When Pd5PtZn6 [#71] is calculated with r2SCAN, the unscreened free-carrier plasma energy ħω_p is 6.61 eV, the minimum unscreened plasma energy over polarizations is 5.43 eV, the −ε_1/ε_2 at 633 nm is 0.74, the solar absorptance of an opaque sample is 30 %, the daylight transmittance of a 10 nm film is 40 % and the spectral width of the hyperbolic regime is 0.00 eV. We ran r2SCAN on Y2ScGa6 [#191] and found that its unscreened free-carrier plasma energy ħω_p is 4.69 eV, its minimum unscreened plasma energy over polarizations is 4.10 eV, its energy of the lowest-lying plasmon is 14.20 eV, its solar absorptance of an opaque sample is 49 %, its daylight transmittance of a 10 nm film is 26 % and its spectral width of the hyperbolic regime is 0.00 eV. We ran r2SCAN on Y2FeNiC [#123] and found that its unscreened free-carrier plasma energy ħω_p is 3.14 eV, its minimum unscreened plasma energy over polarizations is 2.27 eV, its energy of the lowest-lying plasmon is 7.97 eV, its solar absorptance of an opaque sample is 49 %, its daylight transmittance of a 10 nm film is 29 % and its spectral width of the hyperbolic regime is 0.00 eV. We ran r2SCAN on Y3Ru2Ga4 [C2/m] and found that its unscreened free-carrier plasma energy ħω_p is 2.55 eV, its minimum unscreened plasma energy over polarizations is 2.08 eV, its energy of the lowest-lying plasmon is 14.56 eV, its −ε_1/ε_2 at 633 nm is 0.03, its solar absorptance of an opaque sample is 44 % and its daylight transmittance of a 10 nm film is 28 %.